Simulation summary

Pd3NiSi8 (Pm-3m)
functional: PBEsol
mean linear thermal expansivity at room temperature: 9.658 ppm/K
macroscopic Grüneisen parameter at room temperature: 1.720
isobaric heat capacity at room temperature: 274.0 J/(mol K)
S(298.15 K): 320.8 J/(mol K)